Calculations on B-Gd₂O₃ with r²SCAN and HSE06 yield a strongest IR peak position of 267 cm⁻¹, an IR intensity of the most intense mode of 880 km/mol, a total infrared intensity of 4284 km/mol and a highest polar longitudinal optical phonon frequency of 616 cm⁻¹. Calculations on AgVP2Se6 [P1] with r²SCAN+rVV10 and HSE06 yield a strongest IR peak position of 440 cm⁻¹, an IR intensity of the most intense mode of 389 km/mol, a total infrared intensity of 1512 km/mol and a highest polar longitudinal optical phonon frequency of 498 cm⁻¹. With r²SCAN+rVV10 and r²SCAN, we obtain for Ca(H₂PO₄)₂·H₂O [P1̄, no. 2] a strongest IR peak position of 2811 cm⁻¹, an IR intensity of the most intense mode of 3855 km/mol, a total infrared intensity of 21478 km/mol and a highest polar longitudinal optical phonon frequency of 3583 cm⁻¹. With r²SCAN, we obtain for Rb₂UO₄ [I4/mmm, no. 139] a strongest IR peak position of 424 cm⁻¹, an IR intensity of the most intense mode of 3989 km/mol, a total infrared intensity of 6568 km/mol and a highest polar longitudinal optical phonon frequency of 766 cm⁻¹. With r²SCAN, we obtain for ZnTeO₃ [Pbca, no. 61] a strongest IR peak position of 643 cm⁻¹, an IR intensity of the most intense mode of 501 km/mol, a total infrared intensity of 2979 km/mol and a highest polar longitudinal optical phonon frequency of 783 cm⁻¹. Calculations on Sr₂Ru₃O₈ [C2/m, no. 12] with r²SCAN and HSE06 yield a strongest IR peak position of 470 cm⁻¹, an IR intensity of the most intense mode of 3532 km/mol, a total infrared intensity of 11891 km/mol and a highest polar longitudinal optical phonon frequency of 688 cm⁻¹. With r²SCAN+U and HSE06, we obtain for K₆Co₂O₅ [P4₂/mnm, no. 136] a strongest IR peak position of 590 cm⁻¹, an IR intensity of the most intense mode of 1488 km/mol, a total infrared intensity of 5085 km/mol and a highest polar longitudinal optical phonon frequency of 684 cm⁻¹. With r²SCAN, we obtain for Cs₂TiF₆ [P3̄m1, no. 164] a strongest IR peak position of 558 cm⁻¹, an IR intensity of the most intense mode of 1589 km/mol, a total infrared intensity of 2799 km/mol and a highest polar longitudinal optical phonon frequency of 647 cm⁻¹. With r²SCAN+U and HSE06, we obtain for Mg₂NiO₃ [C2/m, no. 12] a strongest IR peak position of 405 cm⁻¹, an IR intensity of the most intense mode of 911 km/mol, a total infrared intensity of 3489 km/mol and a highest polar longitudinal optical phonon frequency of 688 cm⁻¹. With r²SCAN+U and HSE06, we obtain for Sr₂CoIrO₆ [P1̄, no. 2] a strongest IR peak position of 608 cm⁻¹, an IR intensity of the most intense mode of 1518 km/mol, a total infrared intensity of 10004 km/mol and a highest polar longitudinal optical phonon frequency of 739 cm⁻¹. With r²SCAN and HSE06, we obtain for CuTiO₃ [P1̄, no. 2] a strongest IR peak position of 612 cm⁻¹, an IR intensity of the most intense mode of 1031 km/mol, a total infrared intensity of 6311 km/mol and a highest polar longitudinal optical phonon frequency of 852 cm⁻¹. With r²SCAN+rVV10 and r²SCAN, we obtain for Cs₂YbCl₄ [I4/mmm, no. 139] a strongest IR peak position of 263 cm⁻¹, an IR intensity of the most intense mode of 191 km/mol, a total infrared intensity of 693 km/mol and a highest polar longitudinal optical phonon frequency of 278 cm⁻¹. With r²SCAN+U and HSE06, we obtain for kröhnkite-type Na₂Mn(SO₄)₂·2H₂O a strongest IR peak position of 3304 cm⁻¹, an IR intensity of the most intense mode of 4327 km/mol, a total infrared intensity of 15997 km/mol and a highest polar longitudinal optical phonon frequency of 3403 cm⁻¹. Calculations on K₂SrCdSb₂ [Pmc2₁, no. 26] with r²SCAN+rVV10 and r²SCAN yield a strongest IR peak position of 124 cm⁻¹, an IR intensity of the most intense mode of 256 km/mol, a total infrared intensity of 840 km/mol and a highest polar longitudinal optical phonon frequency of 168 cm⁻¹. Calculations on FeGeSbO₆ [P4₂nm, no. 102] with r²SCAN+U and HSE06 yield a strongest IR peak position of 451 cm⁻¹, an IR intensity of the most intense mode of 2722 km/mol, a total infrared intensity of 8135 km/mol and a highest polar longitudinal optical phonon frequency of 784 cm⁻¹. Calculations on Ga2CrSbO8 [Cmmm] with r²SCAN+U and HSE06 yield a strongest IR peak position of 144 cm⁻¹, an IR intensity of the most intense mode of 4376 km/mol, a total infrared intensity of 16014 km/mol and a highest polar longitudinal optical phonon frequency of 802 cm⁻¹. Calculations on Ba₂NiPtO₆ [P3̄m1, no. 164] with r²SCAN+U yield a strongest IR peak position of 502 cm⁻¹, an IR intensity of the most intense mode of 1664 km/mol, a total infrared intensity of 4839 km/mol and a highest polar longitudinal optical phonon frequency of 628 cm⁻¹. Calculations on Sr₄Sn₃O₁₀ [I4/mmm, no. 139] with r²SCAN yield a strongest IR peak position of 248 cm⁻¹, an IR intensity of the most intense mode of 2782 km/mol, a total infrared intensity of 12175 km/mol and a highest polar longitudinal optical phonon frequency of 783 cm⁻¹. With r²SCAN, we obtain for AgCNH₂S₂ [I4̄2d, no. 122] a strongest IR peak position of 3446 cm⁻¹, an IR intensity of the most intense mode of 1470 km/mol, a total infrared intensity of 4752 km/mol and a highest polar longitudinal optical phonon frequency of 3457 cm⁻¹. With r²SCAN, we obtain for KNaPrTaO₅ [P4/nmm, no. 129] a strongest IR peak position of 344 cm⁻¹, an IR intensity of the most intense mode of 2123 km/mol, a total infrared intensity of 5452 km/mol and a highest polar longitudinal optical phonon frequency of 853 cm⁻¹. With r²SCAN, we obtain for weberite-type Dy₃TaO₇ [C222₁, no. 20] a strongest IR peak position of 291 cm⁻¹, an IR intensity of the most intense mode of 1442 km/mol, a total infrared intensity of 11542 km/mol and a highest polar longitudinal optical phonon frequency of 893 cm⁻¹. With r²SCAN+U and HSE06, we obtain for Sr₆Co₅O₁₅ [C2, no. 5] a strongest IR peak position of 459 cm⁻¹, an IR intensity of the most intense mode of 2260 km/mol, a total infrared intensity of 15467 km/mol and a highest polar longitudinal optical phonon frequency of 671 cm⁻¹. Calculations on Li₂CaHfF₈ [I4̄, no. 82] with r²SCAN yield a strongest IR peak position of 448 cm⁻¹, an IR intensity of the most intense mode of 931 km/mol, a total infrared intensity of 3556 km/mol and a highest polar longitudinal optical phonon frequency of 602 cm⁻¹. With r²SCAN+U and HSE06, we obtain for Ni2FeTaO6 [R3] a strongest IR peak position of 386 cm⁻¹, an IR intensity of the most intense mode of 1560 km/mol, a total infrared intensity of 9842 km/mol and a highest polar longitudinal optical phonon frequency of 790 cm⁻¹. Calculations on RbCd(NO₂)₃ [R3, no. 146] with r²SCAN yield a strongest IR peak position of 1297 cm⁻¹, an IR intensity of the most intense mode of 1580 km/mol, a total infrared intensity of 3262 km/mol and a highest polar longitudinal optical phonon frequency of 1397 cm⁻¹. Calculations on ZnO [P6₃mc, no. 186] with r²SCAN yield a strongest IR peak position of 392 cm⁻¹, an IR intensity of the most intense mode of 670 km/mol, a total infrared intensity of 1013 km/mol and a highest polar longitudinal optical phonon frequency of 561 cm⁻¹. As measured, ZnO (wurtzite, P63mc) has a zone-centre LO phonon of 574 cm⁻¹ (A1 (E parallel to c)). With r²SCAN+U and HSE06, we obtain for SrCrIrO₆ [P312, no. 149] a strongest IR peak position of 491 cm⁻¹, an IR intensity of the most intense mode of 2918 km/mol, a total infrared intensity of 6680 km/mol and a highest polar longitudinal optical phonon frequency of 681 cm⁻¹. Calculations on SrTi₄(AsO₄)₆ [R3̄, no. 148] with r²SCAN yield a strongest IR peak position of 787 cm⁻¹, an IR intensity of the most intense mode of 11533 km/mol, a total infrared intensity of 45674 km/mol and a highest polar longitudinal optical phonon frequency of 1031 cm⁻¹. With r²SCAN, we obtain for double perovskite Ba₂LuTaO₆ a strongest IR peak position of 538 cm⁻¹, an IR intensity of the most intense mode of 4050 km/mol, a total infrared intensity of 11444 km/mol and a highest polar longitudinal optical phonon frequency of 693 cm⁻¹. With r²SCAN, we obtain for Al₂Mo₃O₁₂ [Pbcn, no. 60] a strongest IR peak position of 890 cm⁻¹, an IR intensity of the most intense mode of 2074 km/mol, a total infrared intensity of 15193 km/mol and a highest polar longitudinal optical phonon frequency of 1044 cm⁻¹. Calculations on CuC4ONH7Cl [C2/m] with r²SCAN+rVV10 and r²SCAN yield a strongest IR peak position of 2073 cm⁻¹, an IR intensity of the most intense mode of 1260 km/mol, a total infrared intensity of 2124 km/mol and a highest polar longitudinal optical phonon frequency of 3145 cm⁻¹. With r²SCAN+rVV10 and HSE06, we obtain for CuSn(NH₃)₂(OH)₆ [P1̄, no. 2] a strongest IR peak position of 3313 cm⁻¹, an IR intensity of the most intense mode of 3164 km/mol, a total infrared intensity of 14772 km/mol and a highest polar longitudinal optical phonon frequency of 3577 cm⁻¹.